Computed values

According to r²SCAN+rVV10, AcCeK2Te4 in P2/m has a mean atoms-in-molecules (AIM) charge on K of 0.80 e, a mean atoms-in-molecules (AIM) charge on Ce of 1.73 e, a mean atoms-in-molecules (AIM) charge on Ac of 1.91 e and a mean atoms-in-molecules (AIM) charge on Te of -1.31 e. According to r2SCAN, Th3P4-type As4Pa3 has a mean atoms-in-molecules (AIM) charge on Pa of 1.76 e and a mean atoms-in-molecules (AIM) charge on As of -1.32 e. According to r²SCAN+rVV10, CrSe2Sn in P21/m has a mean atoms-in-molecules (AIM) charge on Cr of 1.23 e, a mean atoms-in-molecules (AIM) charge on Sn of 0.40 e and a mean atoms-in-molecules (AIM) charge on Se of -0.81 e. According to r2SCAN, BaAuIn4 in Cmcm has a mean atoms-in-molecules (AIM) charge on Ba of 1.19 e, a mean atoms-in-molecules (AIM) charge on Au of -1.17 e and a mean atoms-in-molecules (AIM) charge on In of 0.00 e. At the r²SCAN+rVV10 level, AtF2Tl3 in P21/m shows a mean atoms-in-molecules (AIM) charge on Tl of 0.71 e, a mean atoms-in-molecules (AIM) charge on At of -0.55 e and a mean atoms-in-molecules (AIM) charge on F of -0.79 e. According to r2SCAN, CoCu2Pd5 in I4/mmm has a mean atoms-in-molecules (AIM) charge on Co of 0.54 e, a mean atoms-in-molecules (AIM) charge on Pd of -0.21 e and a mean atoms-in-molecules (AIM) charge on Cu of 0.26 e. At the r2SCAN level, AuMgPdPt in Pmmm shows a mean atoms-in-molecules (AIM) charge on Mg of 1.65 e, a mean atoms-in-molecules (AIM) charge on Pd of -0.35 e, a mean atoms-in-molecules (AIM) charge on Pt of -0.76 e and a mean atoms-in-molecules (AIM) charge on Au of -0.54 e. According to r²SCAN+rVV10, Ba2GaLaSe5 in P-1 has a mean atoms-in-molecules (AIM) charge on Ba of 1.48 e, a mean atoms-in-molecules (AIM) charge on La of 1.84 e, a mean atoms-in-molecules (AIM) charge on Ga of 1.00 e and a mean atoms-in-molecules (AIM) charge on Se of -1.16 e. At the r²SCAN+rVV10 level, CaMnSe3Sr in Cmcm shows a mean atoms-in-molecules (AIM) charge on Sr of 1.54 e, a mean atoms-in-molecules (AIM) charge on Ca of 1.48 e, a mean atoms-in-molecules (AIM) charge on Mn of 0.99 e and a mean atoms-in-molecules (AIM) charge on Se of -1.34 e. According to r2SCAN, Au2Mg8Rh in C2/m has a mean atoms-in-molecules (AIM) charge on Mg of 1.46 e, a mean atoms-in-molecules (AIM) charge on Rh of -4.78 e and a mean atoms-in-molecules (AIM) charge on Au of -3.47 e. According to r2SCAN, CeRh3 in Pm-3m has a mean atoms-in-molecules (AIM) charge on Ce of 1.37 e and a mean atoms-in-molecules (AIM) charge on Rh of -0.46 e. According to r2SCAN, NbRu4Sn3 in I4/mmm has a mean atoms-in-molecules (AIM) charge on Nb of 1.32 e, a mean atoms-in-molecules (AIM) charge on Ru of -0.75 e and a mean atoms-in-molecules (AIM) charge on Sn of 0.56 e. At the r2SCAN level, Nb2ZnIn in P4/mmm shows a mean atoms-in-molecules (AIM) charge on Nb of 0.47 e, a mean atoms-in-molecules (AIM) charge on Zn of -0.47 e and a mean atoms-in-molecules (AIM) charge on In of -0.47 e. At the r2SCAN level, HO5STm in P21/c shows a mean atoms-in-molecules (AIM) charge on Tm of 2.34 e, a mean atoms-in-molecules (AIM) charge on H of 0.60 e, a mean atoms-in-molecules (AIM) charge on S of 4.14 e and a mean atoms-in-molecules (AIM) charge on O of -1.42 e. According to r2SCAN, MnAuZn4 in P6/mmm has a mean atoms-in-molecules (AIM) charge on Mn of 0.68 e, a mean atoms-in-molecules (AIM) charge on Au of -0.96 e and a mean atoms-in-molecules (AIM) charge on Zn of 0.07 e. According to r2SCAN, Cu2GdLiP2 in P-3m1 has a mean atoms-in-molecules (AIM) charge on Li of 0.86 e, a mean atoms-in-molecules (AIM) charge on Gd of 1.67 e, a mean atoms-in-molecules (AIM) charge on Cu of 0.05 e and a mean atoms-in-molecules (AIM) charge on P of -1.31 e. At the r2SCAN level, yttrium monosilicide (YSi) in P21/m shows a mean atoms-in-molecules (AIM) charge on Y of 1.51 e and a mean atoms-in-molecules (AIM) charge on Si of -1.51 e. At the r2SCAN level, Cu5ZnZr6 in Immm shows a mean atoms-in-molecules (AIM) charge on Zr of 1.24 e, a mean atoms-in-molecules (AIM) charge on Cu of -1.27 e and a mean atoms-in-molecules (AIM) charge on Zn of -1.09 e. At the r²SCAN+U level, BaCuF4 in I4/mcm shows a mean atoms-in-molecules (AIM) charge on Ba of 1.74 e, a mean atoms-in-molecules (AIM) charge on Cu of 1.39 e and a mean atoms-in-molecules (AIM) charge on F of -0.78 e. According to r²SCAN+rVV10, C24H30CdN4O10S2 in C2 has a mean atoms-in-molecules (AIM) charge on N of -1.34 e, a mean atoms-in-molecules (AIM) charge on H of 0.14 e, a mean atoms-in-molecules (AIM) charge on Cd of 1.46 e, a mean atoms-in-molecules (AIM) charge on C of 0.27 e, a mean atoms-in-molecules (AIM) charge on O of -1.32 e and a mean atoms-in-molecules (AIM) charge on S of 3.15 e. According to r2SCAN, Ga2Mg2Zn15 in R-3m has a mean atoms-in-molecules (AIM) charge on Mg of 1.60 e, a mean atoms-in-molecules (AIM) charge on Zn of -0.20 e and a mean atoms-in-molecules (AIM) charge on Ga of -0.11 e. According to r2SCAN, CrGaRu in I4mm has a mean atoms-in-molecules (AIM) charge on Cr of 0.71 e, a mean atoms-in-molecules (AIM) charge on Ru of -0.81 e and a mean atoms-in-molecules (AIM) charge on Ga of 0.09 e. According to r²SCAN+rVV10, BaGdAuSe2S in Cmcm has a mean atoms-in-molecules (AIM) charge on Ba of 1.46 e, a mean atoms-in-molecules (AIM) charge on Gd of 1.87 e, a mean atoms-in-molecules (AIM) charge on Au of -0.16 e, a mean atoms-in-molecules (AIM) charge on Se of -1.06 e and a mean atoms-in-molecules (AIM) charge on S of -1.05 e. At the r²SCAN+rVV10 level, PaRb3Te6Y2 in C2/m shows a mean atoms-in-molecules (AIM) charge on Rb of 0.77 e, a mean atoms-in-molecules (AIM) charge on Y of 1.85 e, a mean atoms-in-molecules (AIM) charge on Pa of 1.85 e and a mean atoms-in-molecules (AIM) charge on Te of -1.31 e.